formula; space group; functional; net magnetisation [μB per formula unit]
Ni₄RhGaAl₄; R3m, rhombohedral; HSE06+D3; 0.00